Calculated properties

- TlInP2S7 (C2): r²SCAN+rVV10 valence-band separation Ev1 − Ev2 0.16 eV
- BaPdSn2 (R-3m): r2SCAN meta-GGA atomic volume 28.8 Å³ per atom
- glassy Hf0.73Al0.27O1.865: r²SCAN+rVV10 (remark: a learned potential made the glass) material density 8.13 g/cc
- RbK2P (Fm-3m): HSE06 hybrid DFT computed direct band gap 1.697 eV
- BiGeTe3 (P-31m), at 300 kelvin: r²SCAN+rVV10 median free path ℓ of the phonons that carry heat 45 nm, median group velocity of heat-carrying phonons 1.4 km s⁻¹, median lifetime of the phonons responsible for heat conduction 28 ps
- PbMg2H6 (P4/mmm): EV93 (remark: doubtful) direction-averaged hole mass mh (harmonic mean) 0.355 m0
- P-3m1 HfSe2(0001) on Pnma SrCO3(100): r²SCAN+rVV10 interfacial work of separation 0.25 J m-2, minimum interfacial distance 2.96 Å, interfacial dipole -0.14 eV
- InP, phosphorus vacancy next to oxygen replacing phosphorus: r2SCAN meta-GGA (remark: the host may rearrange around O_P–v_P(+2)) metastable transition level ε(+2/+1) measured from the VBM 0.44 eV
- 3C-SiC (F-43m), B on C's site next to N on C's site: HSE06 hybrid DFT transition level ε(+1/0) measured from the VBM 0.29 eV, transition level ε(+1/0) measured down from the CBM 1.94 eV
- Sc6GeSi2Se3 (C2/m): r2SCAN meta-GGA ε2^inter(3 eV) 10, ε2^inter(5 eV) 7.8
- CaMoO3(SeO3) (P-1): r2SCAN meta-GGA hull distance 0.0 meV atom⁻¹, cohesive energy (E_coh) 5.13 eV atom⁻¹, D_calc 4.33 g/cc
- YMnAlO5 (Pbam): r²SCAN+U one-dimensional r.m.s. amplitude of vibration of yttrium atoms at 0 K 0.033 Å, one-dimensional r.m.s. amplitude of vibration of manganese atoms at 0 K 0.033 Å, one-dimensional r.m.s. amplitude of vibration of aluminum atoms at 0 K 0.042 Å, one-dimensional r.m.s. amplitude of vibration of oxygen atoms at 0 K 0.051 Å
- Rb2NaAgF6 (Fm-3m): r²SCAN shifted to the HSE06 gap long-wavelength refractive index 1.62, high-frequency dielectric constant 2.61, optical constant n at 589 nm 1.67, νd 12, direct-transition absorption onset at α = 1 × 10⁴ cm⁻¹ 2.92 eV, computed absorption onset energy minus bandgap 0.08 eV
- CuAgSb2S4 (Pmn21): PET-MAD-S 1.6 (machine-learned potential) compression modulus 38 GPa
- Y5Mn2C7 (Cmmm): r2SCAN meta-GGA DOS at EF 0.15 per eV per atom
- glassy Ge18Sb20Se62: r²SCAN+rVV10 (remark: a learned potential made the glass; its conductivities tend to be high) amorphous limit of thermal conductivity (Cahill–Pohl) at 300 K 0.27 W/m-K, high-temperature minimum thermal conductivity (Cahill model) 0.27 W/m-K, longitudinal speed of sound 2.25 km s⁻¹, transverse sound velocity vt 1.23 km s⁻¹
- Fe5Sn (P-3m1): DFT-LDA (remark: doubtful: it includes the strain energy of another functional's geometry) ΔHf 0.09 eV atom⁻¹
- Zr2AlN MAX phase: r2SCAN meta-GGA ΔHf -1.20 eV atom⁻¹
- ZnIn2Te3Se (P1), Sn on In's site, site 1a at 0.24 0.76 0.48, in the growth that favours it most: r²SCAN+rVV10 with HSE06 band edges formation energy with the Fermi level at midgap 0.61 eV
- CaZnAs (C2/m): HSE06+SOC intrinsic thermopower at 600 K -64 μV K⁻¹, intrinsic thermopower at 900 K -17 μV K⁻¹
- ZrTi3Ir4 (P4/mmm): r2SCAN meta-GGA (remark: metallic, and in good metals electrons carry most of the heat) B/G ratio 2.46, longitudinal sound velocity vL 5.11 km s⁻¹, transverse acoustic velocity 2.62 km s⁻¹, mean sound speed 2.94 km s⁻¹, Debye temp. 350 K, κL,min 0.92 W/m-K
- Yb(NH2)2 (I41/amd): r2SCAN meta-GGA bulk modulus B 41.3 GPa
- CdI2-type MnO2: RPA@PBEsol (remark: doubtful: it includes the strain energy of another functional's geometry) ΔHf -1.71 eV atom⁻¹ [experimental value: MnO2 (pyrolusite, β, P42/mnm): formation enthalpy -520.03 kJ/mol]
- Ba2AgGaN (P21/m): r²SCAN+rVV10 reflectivity at 450 nm 32 %, reflectivity at 550 nm 27 %, reflectivity at 633 nm 36 %, reflectivity at 650 nm 36 %
- La4Zn3Ge (P4/mmm): r2SCAN meta-GGA DOS at EF 0.96 per eV per atom
- C(111) [Fd-3m]/ZnS(0001)B [P63mc] [4H polytype] heterojunction, lattice match 2: r²SCAN+rVV10 with HSE06 band edges valence band discontinuity ΔEv (positive if higher in the film) 0.171 eV, conduction band discontinuity ΔEc (positive if higher in the film) 2.03 eV
- Rh2Zn6Ga (C2/m): r2SCAN meta-GGA EFG tensor eigenvalue Vzz for Rh 3.79 ×10²¹ V/m², η of the EFG at Rh 0.97, EFG tensor eigenvalue Vzz for Ga 11.1 ×10²¹ V/m², η of the EFG at Ga 0.46, magnitude of e²qQ/h at the Ga site 45.9 MHz, highest zero-field quadrupole resonance frequency of the Ga nuclei 23.7 MHz
- Sr2Bi2O5 (P21/m), Li on Sr's site, site 2e at 0.11 0.25 0.15: r²SCAN with HSE06 band edges (remark: further charges may be stable) transition level ε(0/−1) measured from the VBM 1.30 eV, transition level ε(0/−1) measured down from the CBM 1.92 eV
- rock-salt YSe: r2SCAN meta-GGA ⟨ε2^inter⟩ (800–2500 nm) 2.0
- SrMgF4 (P21): r2SCAN meta-GGA electron effective mass 0.55 m0
- Ba3SiO(011) surface (Imma), terminated by a half layer of Ba, with O beneath, from the bulk band edges: r²SCAN+rVV10 surface ionization potential (IP) 2.10 eV
- antiperovskite Sc3TlC: r2SCAN meta-GGA NN Sc–C separation 2.27 Å, NN Sc–Tl separation 3.21 Å